| Crystal | Space group | Method | Remark | Result |
|---|---|---|---|---|
| Ta3NbFe4Co4Ga4 | P-43m | BEEF-vdW | another spin order may be lower | total magnetic moment per formula unit 4.00 μB |
| IrCo2Ni8 | C2/m | DFT-PBEsol | - | net magnetisation per formula unit 8.69 μ_B |
| HfCoNiIn | #216 | DFT-HSE06 | - | net moment per formula unit 2.0 μB |
| Mn2SeS | #51 | DFT-r2SCAN | - | magnetic moment 0.00 μB per formula unit |
| FePtNi | #1 | DFT-PBEsol | another spin order may be lower | net magnetic moment 3.85 μB/formula unit |
| Co5NiAl2 | I4/mmm | PBEsol+SOC | another spin order may be lower | total magnetic moment 6.62 μB per formula unit |
| Fe5Ga2Si | #139 | TASK | other calculations of this phase find no net moment | magnetic moment per formula unit 11.76 μB |
| Cs4Rb2ZnCoO5 | #8 | r2SCAN+U | - | total magnetization 0.00 μB per formula unit |
| RhMn3Te8 | R-3m | DFT (LDA) | - | magnetic moment 8.27 μB per formula unit |
| TlPd2S3 | #164 | DFT-PBE | - | total spin moment per formula unit 0.00 μB |
| Rb2CuRhCl6 | #164 | r2SCAN+rVV10 | - | magnetic moment per formula unit 0.00 μB |
| rock-salt potassium iodide | - | DFT-r2SCAN | - | magnetic moment 0.00 μB per formula unit |
| RhCo | #227 | DFT-PBE | another spin order may be lower | net moment 2.25 μB/formula unit |
| Ge3Ir2S3 | #148 | DFT-r2SCAN | - | total magnetization 0.00 μB per formula unit |
| Rh4NiAg5 | #156 | DFT-r2SCAN | doubtful; another spin order may be lower | total spin moment 1.63 μB/formula unit |
| Ba(OH)2·H2O | Pm | DFT-r2SCAN | - | magnetic moment 0.00 μB per formula unit |
| C15 EuIr2 | - | DFT-r2SCAN | - | net moment 6.15 μB/formula unit |
| Zn4Re2Te3O20 | P-3 | r2SCAN+rVV10 | - | net magnetisation per formula unit 0.00 μ_B |
| ReNi2In | Fm-3m | DFT-PBE | another spin order may be lower | total magnetic moment 1.57 μB/formula unit |
| RaMg2Bi2 | #164 | r2SCAN+rVV10 | - | net moment 0.00 μB/formula unit |
| HfBeSi | #194 | r2SCAN+rVV10 | - | total magnetic moment 0.00 μB per formula unit |
| Cu5O4F | #65 | DFT-r2SCAN | the magnetic order is undecided | net magnetic moment 1.92 μB per formula unit |
| Rb2LiUH6 | #225 | DFT-r2SCAN | - | net magnetic moment 0.00 μB/formula unit |
| NaLiSbBr4 | #119 | r2SCAN+rVV10 | the magnetic order is undecided | net magnetic moment 0.00 μB per formula unit |
| RbNiScCl6 | #149 | r2SCAN+U+rVV10 | - | total spin moment 2.00 μB per formula unit |
| KMg4Sb3 | #166 | DFT-r2SCAN | - | net moment 0.00 μB/formula unit |
| FeCo3B | #63 | DFT-PBE | - | total spin moment 5.9 μB per formula unit |
| cubic cesium lead trifluoride | - | r2SCAN+rVV10 | - | total spin moment 0.00 μB/formula unit |
| Li2Mn3O7 | #2 | r2SCAN+U | - | total spin moment 9.0 μB per formula unit |
| Sn3Se4 | #55 | DFT-r2SCAN | - | total magnetic moment 0.00 μB/formula unit |
| Ba3Al5 | P63/mmc | DFT-PBE | - | net moment 0.00 μB/formula unit |
| Co2NiAg3 | P3m1 | DFT-PBEsol | another spin order may be lower | magnetic moment 3.97 μB per formula unit |